DFT results

## Co2ScSnO6 (space group R3)
r²SCAN+U results
electron occupation of the 5p subshell per tin atom: 0.9
tin 5p band centre (filled states only, valence band top at zero): -4.51 eV
electron occupation of the 2p subshell per oxygen atom: 5.1
oxygen 2p band centre (filled states only, valence band top at zero): -2.98 eV

## Ca₂MnGeO₆ (space group P2₁/c, No. 14)
r²SCAN+U results
electron occupation of the 2p subshell per oxygen atom: 5.1
oxygen 2p band centre (filled states only, valence band top at zero): -2.14 eV

## MgPd₉Sb₂ (space group P4/mmm, No. 123)
r2SCAN meta-GGA results
electron occupation of the 4d subshell per palladium atom: 9.4
band center ε_4d − EF of occupied Pd states: -2.74 eV
electron occupation of the 5s subshell per antimony atom: 1.6
band center ε_5s − EF of occupied Sb states: -9.80 eV
electron occupation of the 5p subshell per antimony atom: 3.0
band center ε_5p − EF of occupied Sb states: -4.93 eV

## MgNbNi₄ (space group F4̄3m, No. 216)
r2SCAN meta-GGA results
electron occupation of the 4d subshell per niobium atom: 4.5
band center ε_4d − EF of occupied Nb states: -2.93 eV
electron occupation of the 3d subshell per nickel atom: 8.9
band center ε_3d − EF of occupied Ni states: -2.34 eV